Sc₅HfSb₆ (C2/m, monoclinic) was studied in r2SCAN+rVV10, where its ρλ figure of merit along the worst transport axis equals 31.4 ×10⁻¹⁶ Ω m².

Sc₂HfTiN₄ (P2/m, monoclinic) was studied in r2SCAN, where its ρλ figure of merit along the worst transport axis equals 11.7 ×10⁻¹⁶ Ω m².

Within r2SCAN, Rh₃S₈ (P2₁/c, monoclinic) is found to have a ρλ figure of merit along the worst transport axis of 57.0 ×10⁻¹⁶ Ω m².

Ca₆RhGa₂ (P6̄2m, hexagonal) was studied in r2SCAN, where its ρλ figure of merit along the worst transport axis equals 52.2 ×10⁻¹⁶ Ω m².

Y₂Rh₂In (C2/c, monoclinic) was studied in r2SCAN, where its ρλ figure of merit along the worst transport axis equals 33.9 ×10⁻¹⁶ Ω m².

Within r2SCAN, Pd₁₅PtBi₄ (P4/mmm, tetragonal) is found to have a ρλ figure of merit along the worst transport axis of 57.1 ×10⁻¹⁶ Ω m².

Within r2SCAN, Ta5NbMo6 (Immm) is found to have a ρλ figure of merit along the worst transport axis of 8.22 ×10⁻¹⁶ Ω m².

La₄P₃Cl (Cmmm, orthorhombic) was studied in r2SCAN+rVV10, where its ρλ figure of merit along the worst transport axis equals 25.6 ×10⁻¹⁶ Ω m².

Within r2SCAN, BaAg₃Au (I4mm, tetragonal) is found to have a ρλ figure of merit along the worst transport axis of 23.2 ×10⁻¹⁶ Ω m².

Within r2SCAN, TaNbVRh (P4mm, tetragonal) is found to have a ρλ figure of merit along the worst transport axis of 16.8 ×10⁻¹⁶ Ω m² and a current spin polarisation P of -14 %.

Within r2SCAN, Ta₂Mo₂C₃ (C2/m, monoclinic) is found to have a ρλ figure of merit along the worst transport axis of 17.3 ×10⁻¹⁶ Ω m².

Within r2SCAN, Sr₂Fe₂Ge₂N (C2/m, monoclinic) is found to have a ρλ figure of merit along the worst transport axis of 197 ×10⁻¹⁶ Ω m².